SnAgLiNa (F-43m, #216) | anisotropic Eliashberg theory in PBEsol | T_c obtained by solving the anisotropic Eliashberg equations 0.0 K
KHg2-type Al2Sr | anisotropic Eliashberg theory in PBEsol | T_c obtained by solving the anisotropic Eliashberg equations 0.0 K
Th2CN (R-3m) | anisotropic Eliashberg theory in PBEsol | T_c obtained by solving the anisotropic Eliashberg equations 2.7 K
TlTh2Sb (R-3m, #166) | anisotropic Eliashberg theory in PBEsol | T_c obtained by solving the anisotropic Eliashberg equations 0.0 K